Computed values

SnB2TiO6 (R-3)
functional: MACE-MPA-0 (machine-learned potential)
volume of the conventional unit cell (hexagonal axes): 343.2 Å³
number of atoms in the cell: 30

monoclinic Cs$_2$Ag$_3$HfF$_{12}$ (C2, no. 5)
functional: DFT-r2SCAN
volume of the conventional unit cell: 701.3 Å³
number of atoms in the cell: 36

tetragonal Y$_2$MnRh$_4$P$_3$ (P-4m2, no. 115)
functional: DFT-r2SCAN
volume of the conventional unit cell: 160.5 Å³
number of formula units Z: 1

monoclinic RhTeS (P2$_1$/c, no. 14)
functional: DFT-r2SCAN
volume of the conventional unit cell (Z = 4): 240.1 Å³

tetragonal Hf$_4$MnSb$_2$ (I4/mcm, no. 140)
functional: DFT-r2SCAN
volume of the conventional unit cell: 620.2 Å³
number of formula units Z: 4

BaMnCrO6 (P-1)
functional: r2SCAN+U
volume of the conventional unit cell (Z = 8): 1036 Å³
volume per atom: 14.39 Å³

orthorhombic TiFe$_2$Co$_5$ (Pbam, no. 55)
functional: DFT-r2SCAN
volume of the conventional unit cell: 187.4 Å³
number of atoms in the cell: 16

tetragonal Hf$_5$Ru$_3$ (P4/mmm, no. 123)
functional: vdW-DF3-opt1
volume of the conventional unit cell: 140.6 Å³
number of formula units Z: 1

rhombohedral Sc$_2$BiNiO$_6$ (R3, no. 146)
functional: MACE-MPA-0 (machine-learned potential)
volume of the conventional unit cell (hexagonal axes, 30 atoms): 375.2 Å³
volume per atom: 12.51 Å³

tetragonal Cs$_2$MnCl$_5$ (P4/mmm, no. 123)
functional: r2SCAN+U+rVV10
volume of the conventional unit cell (8 atoms): 258.7 Å³
volume per atom: 32.34 Å³

scheelite HfGeO$_4$
functional: revPBE
volume of the conventional unit cell: 260.2 Å³
number of atoms in the cell: 24
volume per atom: 10.84 Å³

Bi2PdHfO6 (Pc)
functional: r2SCAN+rVV10
volume of the conventional unit cell (20 atoms): 281.8 Å³

tetragonal V$_2$Co (P4$_2$/mnm, no. 136)
functional: DFT-r2SCAN
volume of the conventional unit cell: 361.8 Å³
number of atoms in the cell: 30
volume per atom: 12.06 Å³

wurtzite-derived Mg$_2$PN$_3$
functional: PET-MAD-S 1.6 (machine-learned potential)
volume of the conventional unit cell (24 atoms): 259.0 Å³

rhombohedral CsKInBi (R3m, no. 160)
functional: DFT-HSE06
volume of the conventional unit cell (hexagonal axes, 12 atoms): 543.6 Å³
volume per atom: 45.30 Å³

cubic Mn$_6$FePd (Pm-3, no. 200)
functional: DFT-r2SCAN
remark: not the ground state; doubtful
volume of the conventional unit cell (8 atoms): 121.7 Å³

AlBiPtSe4 (C2/m, monoclinic)
functional: r2SCAN+rVV10
volume of the conventional unit cell (Z = 4): 730.2 Å³

γ-Cu$_3$Sn
functional: DFT-PBEsol
volume of the conventional unit cell (Z = 4): 222.4 Å³

orthorhombic Rh$_2$O$_3$ (Pbcn, no. 60)
functional: DFT-r2SCAN
volume of the conventional unit cell (20 atoms): 203.0 Å³

monoclinic CaLuReO$_6$ (P2, no. 3)
functional: DFT-r2SCAN
volume of the conventional unit cell: 137.8 Å³
number of formula units Z: 1

kesterite-type CZGeS
functional: DFT-HSE06
volume of the conventional unit cell (16 atoms): 302.7 Å³

cubic Sr$_6$TaO$_8$ (Fm-3m, no. 225)
functional: SevenNet-0 (machine-learned potential)
volume of the conventional unit cell (Z = 4): 1075 Å³

orthorhombic Nb$_2$F (Fmmm, no. 69)
functional: LAK
volume of the conventional unit cell (12 atoms): 203.6 Å³

In5As3SO2 (Pmm2)
functional: DFT-r2SCAN
volume of the conventional unit cell: 289.1 Å³
number of atoms in the cell: 11